Simulation summary

Formula & Space group & Method & Remark & Result \\
\hline
TiMoN$_{2}$ & P6$_{3}$/mmc & r2SCAN meta-GGA & - & volume of the conventional unit cell 78.48 Å³; number of atoms in the cell 8 \\
NiFe2InTe3 & C2/m & r2SCAN meta-GGA & - & volume of the conventional unit cell (Z = 4) 645.7 Å³ \\
C$_{10}$H$_{8}$N$_{2}$S$_{2}$ & P2$_{1}$/c & HSE06+D3 & - & volume of the conventional unit cell (Z = 2) 482.1 Å³; volume per atom 10.96 Å³ \\
Ni$_{2}$GeSi & P2$_{1}$/m & MACE-MPA-0 (machine-learned potential) & - & volume of the conventional unit cell 103.1 Å³; number of formula units Z 2 \\
RuRh$_{2}$In$_{3}$ & P4/mmm & PET-OMat-S (machine-learned potential) & - & volume of the conventional unit cell (Z = 1) 101.6 Å³ \\
SrMn$_{2}$C$_{2}$ & I4/mmm & r2SCAN meta-GGA & - & volume of the conventional unit cell 134.5 Å³; number of atoms in the cell 10; volume per atom 13.45 Å³ \\
Sn$_{2}$PtSe$_{6}$ & R$\bar{3}$ & vdW-DF3-opt2 & - & volume of the conventional unit cell (hexagonal axes) 656.2 Å³; number of formula units Z 3 \\
perovskite-type Mn$_{4}$C & - & DFT (PBE) & doubtful & volume of the conventional unit cell (Z = 1) 53.68 Å³ \\